According to r2SCAN+U, Li4FeSbO6 (space group C2) has a conventional cell volume of 223.4 Å³ and a number of formula units Z of 2.